Within DFT-LDA, ScZr₂MgN [P4/mmm, no. 123] (+2.4% biaxial strain parallel to (001)) is found to have a lowest optical phonon at the zone centre (negative if imaginary) of 174.5 cm⁻¹.